First-principles data

compound, space group, method, total spin moment [μB/formula unit]
CeGd4N5, "I4/m, No. 87", DFT (r2SCAN), 28.65